First-principles data

| compound | symmetry | functional | remark | result |
|---|---|---|---|---|
| CaGeSiO₅ | C2/c | r²SCAN | - | magnetic moment 0.00 μB per formula unit |
| Rh3Pd4As10P4 | P21/c | r²SCAN | - | total magnetic moment 0.00 μB per formula unit |
| Y5Au2 | C2/c | r²SCAN | - | total spin moment 0.00 μB per formula unit |
| K₂BaAu₄ | Immm | r²SCAN | - | net moment 0.00 μB per formula unit |
| Hf₆V₂Ge | C2/m | r²SCAN | - | net moment 0.00 μB per formula unit |
| MnFe₈Pt₂Pd | Amm2 | r²SCAN | not the ground state | magnetic moment per formula unit 28.89 μB |
| Zr₂TaC₃ | Immm | r²SCAN | - | net magnetic moment 0.00 μB/formula unit |
| ZnTiO3 | C2/m | r²SCAN | - | total magnetic moment per formula unit 0.00 μB |
| Rb₂NaCuF₆ | Fm3̄m | r²SCAN | other calculations of this phase find no net moment | total spin moment 2.0 μB per formula unit |
| TlLaGe₂O₆ | C2/c | r²SCAN | - | total spin moment 0.00 μB/formula unit |
| La₂ScSi₂ | P4/mbm | r2SCAN+rVV10 | - | net moment 0.41 μB/formula unit |
| LaMgPd | P6̄2m | GGA-PBEsol | - | net magnetic moment 0.00 μB per formula unit |
| LiBeAlO₃ | P6₃mc | r²SCAN | - | magnetic moment 0.00 μB per formula unit |
| SrMnV₂O₇ | P2₁ | PBE+U | another spin order may be lower | net magnetic moment 5.00 μB per formula unit |
| Ac₂RuO₆ | P2₁/c | r²SCAN | - | magnetic moment 2.00 μB per formula unit |
| FeCoSi₂ | P2₁ | r²SCAN | - | magnetic moment per formula unit 1.05 μB |